DFT results

## YScIn2N4 (space group P2/m, monoclinic)
mBEEF results
unit cell volume (8 atoms): 102.7 Å³

## TiVSi2 (space group Pmmm)
PET-OMat-S (machine-learned potential) results
cell volume V (Z = 1): 55.23 Å³